Calculated properties

| formula | symmetry | system | functional | remark | calculated Eg [eV] |
|---|---|---|---|---|---|
| orthorhombic ordered KCuSe₀.₂₅S₀.₇₅ | No. 44 | +2.4% biaxial strain in (010), no Poisson relaxation | HSE | - | 1.4 |
| trigonal Mo₃Se₄Te₂ | No. 156 | at 1 gigapascals | TASK | - | 0.6 |
| tetragonal LiAuZn₂Ge | No. 107 | - | HSE | - | 0.0 |
| orthorhombic RbAlCrF₆ | No. 74 | - | HSE | - | 3.7 |
| monoclinic ordered In₀.₇₅Al₀.₂₅As | No. 6 | 42% unlike-species pairs, P1 ordering | DFT-LDA | - | 0.0 |
| cubic Rb₂LiPBr₆ | No. 225 | - | HSE | - | 2.6 |
| delafossite CuAlO2 | R-3m | - | r2SCANh | - | 3.2 |
| monoclinic Li₃NdEr₂Se₆ | No. 12 | - | HSE | 4f levels left out | 2.3 |